DFT results

r2SCAN + SOC run on Zr2Ni2AlSb (space group I-42d), electrons (remark: The undoped crystal's own electrons and holes change the coefficient by 10 μV/K or more up to 10¹⁸ per cm³ at 600 K and up to 10¹⁹ at 900 K, and the second set's often at heavier doping and lower temperature too. Those values hang on the gap, and on giving electrons and holes the same relaxation time. HSE06 gives these bands a gap of 0.71 eV) finished: Seebeck coefficient at 600 K (doping 1e+18 per cm³) = -565 μV/K, Seebeck coefficient at 600 K (doping 1e+19 per cm³) = -462 μV/K, Seebeck coefficient at 600 K (doping 1e+20 per cm³) = -268 μV/K, Seebeck coefficient at 600 K (doping 1e+21 per cm³) = -98 μV/K
HSE06 + SOC run on Y2Ba2O5 (space group C2/m), conduction electrons finished: Seebeck coefficient at 600 K (doping 1e+18 per cm³) = -600 μV/K, Seebeck coefficient at 600 K (doping 1e+19 per cm³) = -402 μV/K, Seebeck coefficient at 600 K (doping 1e+20 per cm³) = -212 μV/K, Seebeck coefficient at 600 K (doping 1e+21 per cm³) = -71 μV/K
HSE06 + SOC run on beta-potassium ditelluride (space group P6_3/mmc), conduction electrons finished: Seebeck coefficient at 600 K (doping 1e+18 per cm³) = -486 μV/K, Seebeck coefficient at 600 K (doping 1e+19 per cm³) = -292 μV/K, Seebeck coefficient at 600 K (doping 1e+20 per cm³) = -123 μV/K
r2SCAN + SOC run on Ir3ScB4 (space group P6_3/m), hole transport (remark: The undoped crystal's own electrons and holes change the coefficient by 10 μV/K or more up to 10²¹ per cm³ at 300 K, up to 10²¹ at 600 K and up to 10²¹ at 900 K, and the second set's often at heavier doping and lower temperature too. Those values hang on the overlap, and on giving electrons and holes the same relaxation time. r2SCAN can close a real gap. HSE06 gives these bands no gap) finished: Seebeck coefficient at 600 K (doping 1e+18 per cm³) = 26 μV/K, Seebeck coefficient at 600 K (doping 1e+19 per cm³) = 26 μV/K, Seebeck coefficient at 600 K (doping 1e+20 per cm³) = 27 μV/K, Seebeck coefficient at 600 K (doping 1e+21 per cm³) = 22 μV/K
HSE06 + SOC run on tetragonal Zn2BaAs2, conduction electrons finished: Seebeck coefficient at 600 K (doping 1e+18 per cm³) = -176 μV/K, Seebeck coefficient at 600 K (doping 1e+19 per cm³) = -242 μV/K, Seebeck coefficient at 600 K (doping 1e+20 per cm³) = -92 μV/K
r2SCAN + SOC run on NdBr3 (space group Cmcm), electrons finished: Seebeck coefficient at 600 K (doping 1e+18 per cm³) = -595 μV/K, Seebeck coefficient at 600 K (doping 1e+19 per cm³) = -397 μV/K, Seebeck coefficient at 600 K (doping 1e+20 per cm³) = -207 μV/K, Seebeck coefficient at 600 K (doping 1e+21 per cm³) = -69 μV/K
r2SCAN + SOC run on BaN3Cl (space group P2_1/m), hole transport (remark: The holes are so heavy that they may hop rather than move in bands, which the calculation assumes) finished: Seebeck coefficient at 600 K (doping 1e+18 per cm³) = 838 μV/K, Seebeck coefficient at 600 K (doping 1e+19 per cm³) = 639 μV/K, Seebeck coefficient at 600 K (doping 1e+20 per cm³) = 441 μV/K, Seebeck coefficient at 600 K (doping 1e+21 per cm³) = 241 μV/K
r2SCAN + SOC run on Ti5Na4O12 (space group C2/m), conduction electrons (remark: The electrons are so heavy that they may hop rather than move in bands, which the calculation assumes) finished: Seebeck coefficient at 600 K (doping 1e+18 per cm³) = -804 μV/K, Seebeck coefficient at 600 K (doping 1e+19 per cm³) = -605 μV/K, Seebeck coefficient at 600 K (doping 1e+20 per cm³) = -407 μV/K, Seebeck coefficient at 600 K (doping 1e+21 per cm³) = -211 μV/K
r2SCAN + SOC run on IrLaGe3 (space group I4mm), conduction electrons (remark: The undoped crystal's own electrons and holes change the coefficient by 10 μV/K or more up to 10²¹ per cm³ at 300 K, up to 10²¹ at 600 K and up to 10²¹ at 900 K, and the second set's often at heavier doping and lower temperature too. Those values, of which some even have their sign reversed, hang on the overlap, and on giving electrons and holes the same relaxation time. HSE06 gives these bands no gap) finished: Seebeck coefficient at 600 K (doping 1e+18 per cm³) = 4 μV/K, Seebeck coefficient at 600 K (doping 1e+19 per cm³) = 4 μV/K, Seebeck coefficient at 600 K (doping 1e+20 per cm³) = 4 μV/K, Seebeck coefficient at 600 K (doping 1e+21 per cm³) = 3 μV/K
HSE06 + SOC run on InAgGeSe4 (space group I-4), hole transport finished: Seebeck coefficient at 600 K (doping 1e+18 per cm³) = 661 μV/K, Seebeck coefficient at 600 K (doping 1e+19 per cm³) = 463 μV/K, Seebeck coefficient at 600 K (doping 1e+20 per cm³) = 274 μV/K, Seebeck coefficient at 600 K (doping 1e+21 per cm³) = 122 μV/K
HSE06 + SOC run on PbCa3H2 (space group Cmcm), conduction electrons finished: Seebeck coefficient at 600 K (doping 1e+18 per cm³) = -162 μV/K, Seebeck coefficient at 600 K (doping 1e+19 per cm³) = -242 μV/K, Seebeck coefficient at 600 K (doping 1e+20 per cm³) = -97 μV/K
HSE06 + SOC run on MgZnSe2 (space group R3m), holes finished: Seebeck coefficient at 600 K (doping 1e+18 per cm³) = 635 μV/K, Seebeck coefficient at 600 K (doping 1e+19 per cm³) = 438 μV/K, Seebeck coefficient at 600 K (doping 1e+20 per cm³) = 249 μV/K, Seebeck coefficient at 600 K (doping 1e+21 per cm³) = 101 μV/K
r2SCAN + SOC run on TiBa2S4 (space group P2_1/m), conduction electrons finished: Seebeck coefficient at 600 K (doping 1e+18 per cm³) = -689 μV/K, Seebeck coefficient at 600 K (doping 1e+19 per cm³) = -491 μV/K, Seebeck coefficient at 600 K (doping 1e+20 per cm³) = -293 μV/K, Seebeck coefficient at 600 K (doping 1e+21 per cm³) = -108 μV/K
r2SCAN + SOC run on NbCuO3 (space group P2_1/c), hole transport (remark: The undoped crystal's own electrons and holes change the coefficient by 10 μV/K or more up to 10¹⁸ per cm³ at 600 K and up to 10²⁰ at 900 K, and the second set's often at heavier doping and lower temperature too. Those values, of which some even have their sign reversed, hang on the gap, and on giving electrons and holes the same relaxation time. r2SCAN usually makes a gap too narrow. HSE06 gives these bands a gap of 1.80 eV) finished: Seebeck coefficient at 600 K (doping 1e+18 per cm³) = 542 μV/K, Seebeck coefficient at 600 K (doping 1e+19 per cm³) = 597 μV/K, Seebeck coefficient at 600 K (doping 1e+20 per cm³) = 402 μV/K, Seebeck coefficient at 600 K (doping 1e+21 per cm³) = 205 μV/K
r2SCAN + SOC run on kappa-alumina, conduction electrons finished: Seebeck coefficient at 600 K (doping 1e+18 per cm³) = -463 μV/K, Seebeck coefficient at 600 K (doping 1e+19 per cm³) = -268 μV/K, Seebeck coefficient at 600 K (doping 1e+20 per cm³) = -102 μV/K
HSE06 + SOC run on AcOCl (space group P4/nmm), electrons finished: Seebeck coefficient at 600 K (doping 1e+18 per cm³) = -498 μV/K, Seebeck coefficient at 600 K (doping 1e+19 per cm³) = -302 μV/K, Seebeck coefficient at 600 K (doping 1e+20 per cm³) = -126 μV/K
r2SCAN + SOC run on BaLa2Se4 (space group I-42d), electrons finished: Seebeck coefficient at 600 K (doping 1e+18 per cm³) = -675 μV/K, Seebeck coefficient at 600 K (doping 1e+19 per cm³) = -478 μV/K, Seebeck coefficient at 600 K (doping 1e+20 per cm³) = -294 μV/K, Seebeck coefficient at 600 K (doping 1e+21 per cm³) = -156 μV/K
r2SCAN + SOC run on ZnMgTeSe (space group R3m), conduction electrons finished: Seebeck coefficient at 600 K (doping 1e+18 per cm³) = -357 μV/K, Seebeck coefficient at 600 K (doping 1e+19 per cm³) = -178 μV/K, Seebeck coefficient at 600 K (doping 1e+20 per cm³) = -107 μV/K
r2SCAN + SOC run on Sr3Ta6Si4O26 (space group P-62m), electrons finished: Seebeck coefficient at 600 K (doping 1e+18 per cm³) = -684 μV/K, Seebeck coefficient at 600 K (doping 1e+19 per cm³) = -486 μV/K, Seebeck coefficient at 600 K (doping 1e+20 per cm³) = -286 μV/K, Seebeck coefficient at 600 K (doping 1e+21 per cm³) = -91 μV/K
HSE06 + SOC run on double perovskite TiCa2SiO6, conduction electrons finished: Seebeck coefficient at 600 K (doping 1e+18 per cm³) = -752 μV/K, Seebeck coefficient at 600 K (doping 1e+19 per cm³) = -554 μV/K, Seebeck coefficient at 600 K (doping 1e+20 per cm³) = -357 μV/K, Seebeck coefficient at 600 K (doping 1e+21 per cm³) = -176 μV/K
r2SCAN + SOC run on SnCuSbSe3 (space group P2_1/m), conduction electrons (remark: The undoped crystal's own electrons and holes change the coefficient by 10 μV/K or more up to 10¹⁹ per cm³ at 600 K and up to 10²⁰ at 900 K, and the second set's often at heavier doping and lower temperature too. Those values hang on the gap, and on giving electrons and holes the same relaxation time. r2SCAN usually makes a gap too narrow. HSE06 gives these bands a gap of 0.66 eV) finished: Seebeck coefficient at 600 K (doping 1e+18 per cm³) = -122 μV/K, Seebeck coefficient at 600 K (doping 1e+19 per cm³) = -402 μV/K, Seebeck coefficient at 600 K (doping 1e+20 per cm³) = -252 μV/K, Seebeck coefficient at 600 K (doping 1e+21 per cm³) = -89 μV/K
r2SCAN + SOC run on Cu2In2Se3S (space group C2), electrons (remark: The undoped crystal's own electrons and holes change the coefficient by 10 μV/K or more up to 10¹⁸ per cm³ at 600 K and up to 10¹⁹ at 900 K, and the second set's often at heavier doping and lower temperature too. Those values hang on the gap, and on giving electrons and holes the same relaxation time. r2SCAN usually makes a gap too narrow. HSE06 gives these bands a gap of 0.85 eV) finished: Seebeck coefficient at 600 K (doping 1e+18 per cm³) = -110 μV/K, Seebeck coefficient at 600 K (doping 1e+19 per cm³) = -98 μV/K
HSE06 + SOC run on lithium hexafluoroarsenate (LiAsF6) (space group R-3), conduction electrons finished: Seebeck coefficient at 600 K (doping 1e+18 per cm³) = -598 μV/K, Seebeck coefficient at 600 K (doping 1e+19 per cm³) = -400 μV/K, Seebeck coefficient at 600 K (doping 1e+20 per cm³) = -210 μV/K, Seebeck coefficient at 600 K (doping 1e+21 per cm³) = -69 μV/K
r2SCAN + SOC run on Ba2PdO3 (space group Immm), electrons (remark: The undoped crystal's own electrons and holes change the coefficient by 10 μV/K or more up to 10¹⁸ per cm³ at 300 K, up to 10¹⁹ at 600 K and up to 10²⁰ at 900 K, and the second set's often at heavier doping and lower temperature too. Those values hang on the gap, and on giving electrons and holes the same relaxation time. r2SCAN usually makes a gap too narrow. HSE06 gives these bands a gap of 1.70 eV) finished: Seebeck coefficient at 600 K (doping 1e+18 per cm³) = -255 μV/K, Seebeck coefficient at 600 K (doping 1e+19 per cm³) = -300 μV/K, Seebeck coefficient at 600 K (doping 1e+20 per cm³) = -239 μV/K, Seebeck coefficient at 600 K (doping 1e+21 per cm³) = -86 μV/K